monoclinic K$_{2}$CoF$_{4}$ (C2/m)
functional: r2SCAN+U shifted to the HSE06 gap
long-wavelength limit of the optical refractive index n$_{∞}$: 1.45
high-frequency dielectric constant ε$_{∞}$: 2.11
589 nm refractive index: 1.46
zero-frequency electronic birefringence Δn(0): 0.003
Δn at 589 nm: 0.003
V$_{d}$: 81

monoclinic K$_{3}$Ac$_{2}$BiO$_{6}$ (C2/m)
functional: r2SCAN shifted to the HSE06 gap+SOC
long-wavelength limit of the optical refractive index n$_{∞}$: 2.01
high-frequency dielectric constant ε$_{∞}$: 4.02
589 nm refractive index: 2.08
zero-frequency electronic birefringence Δn(0): 0.132
Δn at 589 nm: 0.151
V$_{d}$: 18

monoclinic Sr$_{7}$Ag$_{2}$Al$_{6}$F$_{34}$ (C2/m)
functional: r2SCAN shifted to the HSE06 gap
long-wavelength limit of the optical refractive index n$_{∞}$: 1.46
high-frequency dielectric constant ε$_{∞}$: 2.13
589 nm refractive index: 1.47
zero-frequency electronic birefringence Δn(0): 0.003
Δn at 589 nm: 0.003
V$_{d}$: 110

orthorhombic RbVOF$_{3}$ (Pbam)
functional: r2SCAN+U shifted to the HSE06 gap
long-wavelength limit of the optical refractive index n$_{∞}$: 1.57
high-frequency dielectric constant ε$_{∞}$: 2.46
589 nm refractive index: 1.59
zero-frequency electronic birefringence Δn(0): 0.229
Δn at 589 nm: 0.244
V$_{d}$: 50

red bronze KMo$_{3}$O$_{9}$
functional: r2SCAN+U shifted to the HSE06 gap
long-wavelength limit of the optical refractive index n$_{∞}$: 2.71
high-frequency dielectric constant ε$_{∞}$: 7.36
589 nm refractive index: 2.34
zero-frequency electronic birefringence Δn(0): 1.102
Δn at 589 nm: 1.799
energy at which direct absorption first reaches 1 per micrometre: 1.12 eV

rhombohedral Co$_{2}$FeGeO$_{6}$ (R3)
functional: r2SCAN+U shifted to the HSE06 gap
long-wavelength limit of the optical refractive index n$_{∞}$: 2.27
high-frequency dielectric constant ε$_{∞}$: 5.14
589 nm refractive index: 2.39
zero-frequency electronic birefringence Δn(0): 0.053
Δn at 589 nm: 0.061
V$_{d}$: 12

monoclinic FrSrAsO$_{4}$ (P2$_{1}$/m)
functional: r2SCAN shifted to the HSE06 gap
long-wavelength limit of the optical refractive index n$_{∞}$: 1.67
high-frequency dielectric constant ε$_{∞}$: 2.78
589 nm refractive index: 1.69
zero-frequency electronic birefringence Δn(0): 0.026
Δn at 589 nm: 0.026
V$_{d}$: 53

monoclinic CaWN$_{3}$ (C2/m)
functional: r2SCAN shifted to the HSE06 gap
long-wavelength limit of the optical refractive index n$_{∞}$: 2.61
high-frequency dielectric constant ε$_{∞}$: 6.79
589 nm refractive index: 2.89
zero-frequency electronic birefringence Δn(0): 0.403
Δn at 589 nm: 0.766
energy at which direct absorption first reaches 1 per micrometre: 2.45 eV

tetragonal Cs$_{2}$MnSnO$_{4}$ (I-4)
functional: r2SCAN+U shifted to the HSE06 gap
long-wavelength limit of the optical refractive index n$_{∞}$: 1.84
high-frequency dielectric constant ε$_{∞}$: 3.37
589 nm refractive index: 1.89
zero-frequency electronic birefringence Δn(0): 0.028
Δn at 589 nm: 0.020
energy at which direct absorption first reaches 1 per micrometre: 2.78 eV

rhombohedral Dy$_{5}$Ho$_{3}$N$_{8}$ (R-3m)
functional: r2SCAN shifted to the HSE06 gap
long-wavelength limit of the optical refractive index n$_{∞}$: 3.10
high-frequency dielectric constant ε$_{∞}$: 9.61
589 nm refractive index: 2.91
zero-frequency electronic birefringence Δn(0): 0.000
Δn at 589 nm: 0.001
energy at which direct absorption first reaches 1 per micrometre: 1.18 eV

orthorhombic OsOBr$_{2}$ (Immm)
functional: r2SCAN+rVV10 shifted to the HSE06 gap
long-wavelength limit of the optical refractive index n$_{∞}$: 3.96
high-frequency dielectric constant ε$_{∞}$: 15.7
zero-frequency electronic birefringence Δn(0): 3.552
Δn at 589 nm: 1.918
energy at which direct absorption first reaches 1 per micrometre: 1.79 eV

orthorhombic Rb$_{2}$NiS$_{2}$ (Immm)
functional: r2SCAN+rVV10 shifted to the HSE06 gap
long-wavelength limit of the optical refractive index n$_{∞}$: 2.13
high-frequency dielectric constant ε$_{∞}$: 4.55
589 nm refractive index: 2.24
zero-frequency electronic birefringence Δn(0): 0.454
Δn at 589 nm: 0.568
V$_{d}$: 14

tetragonal LiBiPd$_{2}$O$_{4}$ (P4/nmm)
functional: r2SCAN shifted to the HSE06 gap
long-wavelength limit of the optical refractive index n$_{∞}$: 2.70
high-frequency dielectric constant ε$_{∞}$: 7.29
589 nm refractive index: 3.01
zero-frequency electronic birefringence Δn(0): 0.183
Δn at 589 nm: 0.287
energy at which direct absorption first reaches 1 per micrometre: 2.25 eV

orthorhombic Dy$_{3}$ReO$_{7}$ (C222$_{1}$)
functional: r2SCAN shifted to the HSE06 gap
long-wavelength limit of the optical refractive index n$_{∞}$: 2.12
high-frequency dielectric constant ε$_{∞}$: 4.48
589 nm refractive index: 2.24
zero-frequency electronic birefringence Δn(0): 0.048
Δn at 589 nm: 0.154
energy at which direct absorption first reaches 1 per micrometre: 2.02 eV

orthorhombic Al$_{8}$SiO$_{14}$ (Pmc2$_{1}$)
functional: r2SCAN shifted to the HSE06 gap
long-wavelength limit of the optical refractive index n$_{∞}$: 1.60
high-frequency dielectric constant ε$_{∞}$: 2.55
589 nm refractive index: 1.61
zero-frequency electronic birefringence Δn(0): 0.006
Δn at 589 nm: 0.005
V$_{d}$: 73

cubic Tl$_{5}$GaCl$_{8}$ (F-43m)
functional: r2SCAN+rVV10 shifted to the HSE06 gap
long-wavelength limit of the optical refractive index n$_{∞}$: 1.87
high-frequency dielectric constant ε$_{∞}$: 3.51
589 nm refractive index: 1.93
V$_{d}$: 21
energy at which direct absorption first reaches 1 per micrometre: 4.33 eV
calculated blueshift of the absorption onset from the bandgap: 0.09 eV

monoclinic Fe$_{5}$(PO$_{4}$)$_{2}$(P$_{2}$O$_{7}$)$_{2}$ (P2$_{1}$)
functional: r2SCAN+U shifted to the HSE06 gap
long-wavelength limit of the optical refractive index n$_{∞}$: 1.79
high-frequency dielectric constant ε$_{∞}$: 3.20
589 nm refractive index: 1.83
zero-frequency electronic birefringence Δn(0): 0.034
Δn at 589 nm: 0.026
energy at which direct absorption first reaches 1 per micrometre: 1.48 eV

Sc6AtO12 (R-3)
functional: r2SCAN shifted to the HSE06 gap
long-wavelength limit of the optical refractive index n$_{∞}$: 2.17
high-frequency dielectric constant ε$_{∞}$: 4.70
589 nm refractive index: 2.33
zero-frequency electronic birefringence Δn(0): 0.064

tetragonal LaPaN$_{2}$Te (I4mm)
functional: r2SCAN shifted to the HSE06 gap
long-wavelength limit of the optical refractive index n$_{∞}$: 3.01
high-frequency dielectric constant ε$_{∞}$: 9.06
589 nm refractive index: 3.54
zero-frequency electronic birefringence Δn(0): 0.210
Δn at 589 nm: 0.447
energy at which direct absorption first reaches 1 per micrometre: 2.11 eV

rhombohedral Li$_{2}$ScGaBr$_{6}$ (R3)
functional: r2SCAN+rVV10 shifted to the HSE06 gap
long-wavelength limit of the optical refractive index n$_{∞}$: 2.03
high-frequency dielectric constant ε$_{∞}$: 4.14
589 nm refractive index: 2.13
zero-frequency electronic birefringence Δn(0): 0.002
Δn at 589 nm: 0.005
V$_{d}$: 12

tetragonal NaPb (I4$_{1}$/acd)
functional: r2SCAN shifted to the HSE06 gap
long-wavelength limit of the optical refractive index n$_{∞}$: 5.76
high-frequency dielectric constant ε$_{∞}$: 33.1
589 nm refractive index: 2.34
zero-frequency electronic birefringence Δn(0): 0.541
Δn at 589 nm: 0.334
energy at which direct absorption first reaches 1 per micrometre: 0.58 eV

monoclinic Li$_{2}$TcGaH$_{6}$ (Cm)
functional: r2SCAN shifted to the HSE06 gap
long-wavelength limit of the optical refractive index n$_{∞}$: 2.16
high-frequency dielectric constant ε$_{∞}$: 4.68
589 nm refractive index: 2.27
zero-frequency electronic birefringence Δn(0): 0.564
Δn at 589 nm: 0.701
V$_{d}$: 14

monoclinic Ca$_{3}$CeTh$_{2}$P$_{6}$ (C2/m)
functional: r2SCAN+rVV10 shifted to the HSE06 gap
long-wavelength limit of the optical refractive index n$_{∞}$: 3.45
high-frequency dielectric constant ε$_{∞}$: 11.9
589 nm refractive index: 3.12
zero-frequency electronic birefringence Δn(0): 0.270
Δn at 589 nm: 0.060
energy at which direct absorption first reaches 1 per micrometre: 1.41 eV

monoclinic C$_{6}$H$_{18}$N$_{4}$O$_{4}$ (P2$_{1}$/c)
functional: r2SCAN+rVV10 shifted to the HSE06 gap
long-wavelength limit of the optical refractive index n$_{∞}$: 1.57
high-frequency dielectric constant ε$_{∞}$: 2.45
589 nm refractive index: 1.58
zero-frequency electronic birefringence Δn(0): 0.077
Δn at 589 nm: 0.081
V$_{d}$: 61